1. Hf$_2$Ru in P4/mmm, (110) facet, 4.5 Å thick: PBEsol+DMFT Sommerfeld coefficient γ 9.072 mJ/(mol K²)
2. Cr$_2$GaC in R$\bar{3}$m: PBEsol+DMFT Sommerfeld coefficient γ 18.588 mJ/(mol K²) [experimental value: Cr2GaC (Cr2AlC type, P63/mmc): Sommerfeld coefficient 20.248 mJ/(mol K²) (specific heat)]